DFT results

crystal	symmetry	theory	result
YBiFe6(BO3)8	P2	r²SCAN+U	formation energy -2.3 eV per atom
Hf4NbZn3	P4/mmm	r2SCAN	Re ε_r at 633 nm wavelength 5.1; imaginary relative permittivity (2nk) at 633 nm 22
Sr2NiO4	Fd-3m	r²SCAN+U	electron occupation of the 3d subshell per nickel atom 7.8; centre of gravity of the occupied Ni 3d states with respect to the Fermi energy -4.31 eV; electron occupation of the 2p subshell per oxygen atom 5.1; centre of gravity of the occupied O 2p states with respect to the Fermi energy -1.74 eV
GaLuAg2Se4	#82	HSE06	lowest optical phonon frequency at Γ (imaginary shown as negative) 27.94 cm-1
cinnabar-type cadmium telluride	-	r2SCAN	lowest optical phonon frequency at Γ (imaginary shown as negative) 17.11 cm-1
Ca2Mg3Ag	R-3m	PBEsol	lowest optical phonon frequency at Γ (imaginary shown as negative) 66.01 cm-1; ρ_ph(300 K) in the ab plane 9.859 micro-ohm cm; 300 K lattice-scattering resistivity along c 9.881 micro-ohm cm; λ 0.221; average distance an electron travels between collisions at room temperature 14.56 nm
cubic Ge(110) grown on palmierite-type Ba3V2O8(01-12)	-	r²SCAN+rVV10	interfacial work of separation 0.80 J/m2; shortest nearest-neighbor distance across the interface 2.00 Å; interface dipole barrier 2.17 eV
Co3Cu2	R-3m	MACE-MPA-0 (machine-learned potential)	lowest optical phonon frequency at Γ (imaginary shown as negative) 74.48 cm-1